10H-ZnS, (10-10) slab, top layer Zn3S3, then Zn4S4, from the bulk band edges | r²SCAN | surface electron affinity (EA): 3.79 eV; vs lab value: ZnS (phase not stated): surface electron affinity 3.9 eV (300 K)
CuNbO3 (space group P-1, #2), (010) slab, film thickness 18.0 Å | r²SCAN | surface electron affinity (EA): 4.04 eV
MoZnInF6 (space group P312, #149), (11-20) slab, film thickness 11.0 Å | r²SCAN | surface electron affinity (EA): 3.51 eV
Gd2ZnO4 (space group C2/m, #12), (001) slab, top layer O, then Gd, from the bulk band edges | HSE | surface electron affinity (EA): 2.26 eV
CaMn2Bi2 (space group P2_1/m, #11), (001) slab, top layer Bi, then Mn, from the bulk band edges | HSE | surface electron affinity (EA): 4.17 eV
Cs3Sb2(NO3)3F6 (space group C2/c, #15), (100) slab, top layer O, then O and CsNF, from the bulk band edges | HSE | surface electron affinity (EA): 2.35 eV
rock-salt MgO, (110) slab, top layer a half-occupied layer of MgO, then MgO, from the bulk band edges | HSE | surface electron affinity (EA): -0.32 eV; vs lab value: MgO (Fm-3m): surface electron affinity 1 eV
ordered AgBSe0.5S1.5 (space group C2, #5), (001) slab, top layer Ag, then Se, from the bulk band edges | HSE | surface electron affinity (EA): 2.60 eV
wurtzite MnS, (21-30) slab, top layer MnS, then MnS, from the bulk band edges | HSE | surface electron affinity (EA): 2.96 eV
Ca2ZnN2 (space group I4/mmm, #139), (101) slab, top layer Ca, then N, from the bulk band edges | HSE | surface electron affinity (EA): 0.72 eV
CsCeF5 (space group P21/c), (001) surface, ending in CsF over Cs, from the bulk band edges | r²SCAN | surface electron affinity (EA): 5.70 eV
CaTiF6 (space group C2/m, #12), (100) slab, film thickness 12.3 Å | r²SCAN | surface electron affinity (EA): 4.57 eV
Sn7GeO16 (space group Immm), (100) surface, ending in 4 O over Sn7GeO8, from the bulk band edges | HSE | surface electron affinity (EA): 6.25 eV
ordered ZnGe0.5Si0.5P2 (space group I-4, #82), (110) slab, top layer ZnSiP2, then ZnGeP2, from the bulk band edges | HSE | surface electron affinity (EA): 3.96 eV
BeP2O6 (space group C222_1, #20), (110) slab, top layer O, then O, P, O and BePO, from the bulk band edges | r²SCAN | surface electron affinity (EA): 4.07 eV
CoGe (space group Pnma, #62), (011) slab, top layer Ge, then Co, from the bulk band edges | r²SCAN | surface electron affinity (EA): 4.26 eV
MnS2O6F2 (space group P-3, #147), free-standing 2D crystal, layer number N = 1 | HISS | surface electron affinity (EA): 1.31 eV
FeTeO3F (space group P2_1/c, #14), (001) slab, film thickness 18.5 Å | HSE (remark: not the ground state) | surface electron affinity (EA): 4.11 eV
ScPS4, Ti_Sc in a sheet, site fraction 1/6 | HSE | electron affinity (EA): 4.17 eV
CaFe3O5 (space group Cmcm), (130) surface, ending in CaO over 2 O, from the bulk band edges | HSE | surface electron affinity (EA): 2.14 eV
Ba3Bi2Se6 (space group C2/m, #12), (010) slab, top layer Ba3Bi2Se6, then Ba3Bi2Se6, from the bulk band edges | r2SCAN+rVV10 | surface electron affinity (EA): 3.80 eV
Ba3Ga3N5 (space group C2/c, #15), (001) slab, top layer a half-occupied layer of Ba, then N, from the bulk band edges | HSE | surface electron affinity (EA): -0.05 eV
Mg2Ga2S2Se3, free-standing 2D crystal | MVS | electron affinity (EA): 3.29 eV
CaAl2O4 (space group P21/m), (010) surface, 7.5 Å film | r²SCAN | surface electron affinity (EA): 1.02 eV
SrCuInSe3 (space group P2_1/m, #11), (010) slab, film thickness 8.1 Å | r²SCAN | surface electron affinity (EA): 3.57 eV
Ag2CdSnSeS3 (space group Cm, #8), (111) slab, top layer S, then Sn, from the bulk band edges | r2SCAN+rVV10 | surface electron affinity (EA): 5.16 eV
BeZnSi2P4 (space group I-4, #82), (110) slab, top layer BeSiP2, then ZnSiP2, from the bulk band edges | HSE | surface electron affinity (EA): 4.11 eV
KCdZn2(BO3)2F (space group P-31c, #163), (0001) slab, top layer Zn, then BO3, from the bulk band edges | r²SCAN | surface electron affinity (EA): 2.83 eV
ZnMoO4, free-standing 2D crystal | LDA | electron affinity (EA): 4.99 eV
C12H8Cl2CoN4S2 (space group P-1, #2), (100) slab, top layer a half-occupied layer of H, then CH (out of C2HS), Cl, a half-occupied layer of C, CS, H, C, N, HN, C, C, Co, C, C, HN, N, C, H, H, CS, Cl, 2 C, Cl, H, C, C2HS, 2 C, N, 2 H and CHN, from the bulk band edges | r2SCAN+rVV10 | surface electron affinity (EA): 3.96 eV
CsBeCl3 (space group C2/m), (110) surface, 20.9 Å film | HSE12 | surface electron affinity (EA): 0.77 eV
Ca4Ru2O9 (space group P2_1/c, #14), (10-1) slab, top layer 3 O, then CaRu2, from the bulk band edges | r²SCAN | surface electron affinity (EA): 3.80 eV